First-principles data

With r²SCAN+rVV10, we obtain for ZnIn4SeS4 (R3m) a unit cell volume (hexagonal axes) of 776.4 Å³, a number of atoms in the cell of 30 and a volume per atom of 25.88 Å³.

Calculations on LiMg₂Ir (Fm3̄m) with r²SCAN yield a volume of the unit cell (Z = 4) of 251.8 Å³ and a volume per atom of 15.74 Å³.

With rev-vdW-DF2, we obtain for PbSnCTe (R3m) a cell volume (hexagonal axes) of 300.1 Å³, a number of formula units Z of 3 and a volume per atom of 25.01 Å³.

Calculations on ZnGe₄S₅ (I4/mmm) with PET-OMat-S (machine-learned potential) yield a unit cell volume of 399.1 Å³ and a number of atoms in the cell of 20.

With PET-MAD-S 1.6 (machine-learned potential), we obtain for MoSi2-type Ti₂Pd (I4/mmm) a cell volume of 95.79 Å³, a number of atoms in the cell of 6 and a volume per atom of 15.96 Å³.

With MACE-MPA-0 (machine-learned potential), we obtain for Ti₂Ta₂Cr (P1̄) a volume of the conventional unit cell (Z = 1) of 81.44 Å³.

Calculations on stannite Cu2MnSnS4 (I-42m) with GGA-PBEsol yield a cell volume V of 313.7 Å³ and a number of formula units Z of 2.

With r²SCAN, we obtain for Mn₃SnBi₂ (P6₃/mmc) a unit cell volume of 277.3 Å³ and a number of atoms in the cell of 12.

With r²SCAN, we obtain for Ru₂Al₃ (I4/mmm) a unit cell volume of 135.2 Å³, a number of atoms in the cell of 10 and a volume per atom of 13.52 Å³.

With HSE, we obtain for Ba₂CdS₃ (P3̄m1) a unit cell volume (6 atoms) of 168.0 Å³.

Calculations on Ba₂ZrMoO₆ (Fm3̄m) with DFT-LDA yield a volume of the unit cell (Z = 4) of 537.9 Å³ and a volume per atom of 13.45 Å³.

Calculations on ordered Mg₀.₅Hg₀.₅Se (R3m) with DFT-LDA yield a unit cell volume (hexagonal axes) of 321.0 Å³ and a number of atoms in the cell of 12.

With r²SCAN+rVV10, we obtain for Ge₃Sb₂Se₃Te₃ (R3m) a volume of the conventional unit cell (hexagonal axes) of 894.4 Å³, a number of formula units Z of 3 and a volume per atom of 27.10 Å³.

Calculations on NaLi₂ScP₂ (P3̄m1) with PBEsol+SOC yield a unit cell volume (6 atoms) of 98.29 Å³ and a volume per atom of 16.38 Å³.

Calculations on HfTaCN (R3m) with GGA-PBEsol yield a unit cell volume (hexagonal axes) of 134.7 Å³ and a number of atoms in the cell of 12.

With r²SCAN+rVV10, we obtain for FeNiSe₄ (C2/m) a volume of the conventional unit cell of 224.4 Å³ and a number of formula units Z of 2.

Calculations on D019 Zr₃Al with r²SCAN yield a volume of the conventional unit cell (Z = 2) of 168.6 Å³.

Calculations on Cu7MgSb8F48 (Fm-3m) with r²SCAN yield a cell volume (Z = 4) of 4173 Å³.

With r²SCAN, we obtain for Ti₅₃AlC₂₇N₂₇ (P1) a unit cell volume of 1056 Å³, a number of formula units Z of 1 and a volume per atom of 9.780 Å³.

With PET-OMat-S (machine-learned potential), we obtain for TaMn₅ (Cmmm) a cell volume of 149.1 Å³, a number of formula units Z of 2 and a volume per atom of 12.43 Å³.

With rev-vdW-DF2, we obtain for Pb₃Bi₂Te₆ (R3̄m) a conventional cell volume (hexagonal axes) of 1139 Å³ and a number of formula units Z of 3.

With WC, we obtain for Cr₂Ru₃Al (P4/mmm) a volume of the conventional unit cell of 77.46 Å³ and a number of atoms in the cell of 6.

With HSE, we obtain for YFe₂AsP (Fmm2) a cell volume V (20 atoms) of 285.5 Å³ and a volume per atom of 14.27 Å³.

Calculations on La₃TiAl₈ (R3m) with r²SCAN yield a volume of the unit cell (hexagonal axes, Z = 3) of 757.4 Å³.

With HSE, we obtain for Ba3La3As2PSe3 (Cm) a unit cell volume of 781.5 Å³ and a number of formula units Z of 2.

With r²SCAN, we obtain for Ta4H3 (I-43d) a unit cell volume (Z = 4) of 317.5 Å³.

With r²SCAN, we obtain for Ca3In2P4 (C2/c) a cell volume of 902.2 Å³ and a number of atoms in the cell of 36.

With PBEsol+U, we obtain for Pb₂HfTiO₆ (R3m) a unit cell volume (hexagonal axes) of 394.2 Å³ and a number of formula units Z of 3.

With DFT-LDA, we obtain for Hg₄SiGe₃Se₄ (Cm) a unit cell volume of 552.2 Å³ and a number of formula units Z of 2.

With r²SCAN, we obtain for rhodium vanadate (Cmmm) a unit cell volume (Z = 2) of 120.2 Å³.

Calculations on Al6N4AsP (Cm) with HSE yield a volume of the unit cell (24 atoms) of 315.5 Å³ and a volume per atom of 13.15 Å³.

With GGA-PBEsol, we obtain for Au (Fm-3m) a cell volume (4 atoms) of 68.93 Å³ and a volume per atom of 17.23 Å³.